{"compound": "Rb₃Pm₂DyO₆", "space_group": "No. 12", "method": "r2SCAN", "average electron effective mass [m₀]": 0.61}